First-principles data

LDA (VWN) predicts that rhombohedral intermetallic AuAg (space group R-3m, No. 166) (remark: doubtful: it includes the strain energy of another functional's geometry) has an energy per atom referenced to the I41/amd structure of 10.24 meV/atom.